DFT results

Q: What does r2SCAN give for Ga12 La2 Pd1 in P4/nbm (remark: has imaginary modes; without LO-TO splitting)?
A: The highest-frequency Γ mode without LO–TO splitting is 248 cm⁻¹.

Task: estimate the HSE06 result for Ir1 Rh2 Ti3 in P4/mmm (remark: without LO-TO splitting).
Answer: highest-frequency Γ mode without LO–TO splitting 307 cm⁻¹